DFT results

* CeAgF5 (#15): r2SCAN meta-GGA mean Bader basin volume (Ag) 20.5 Å³, mean Bader basin volume (Ce) 16.2 Å³, mean Bader basin volume (F) 17.5 Å³